{"formula": "AsP", "sg": "C2/m", "xc": "r2SCAN+rVV10", "stiffness coefficient c46 [GPa]": -23.0}